Computed values

CrRuRhGa (space group F-43m) | r2SCAN | gallium 4s occupation number per atom 1.1 | centre of gravity of the occupied Ga 4s states with respect to the Fermi energy -7.42 eV | gallium 4p occupation number per atom 2.3 | centre of gravity of the occupied Ga 4p states with respect to the Fermi energy -4.06 eV
BaIn3Bi2 (space group C2/m) | r2SCAN+rVV10 | volume per atom 32 Å3/atom